Calculated properties

Within r2SCAN meta-GGA, the (10-14) facet of Fe₈Al₃ (#166) is found to have a work function of 3.90 eV.
The (100) surface of Y4Mg3Ir2 (P2/m) was studied in DFT-LDA, where its work function equals 3.08 eV.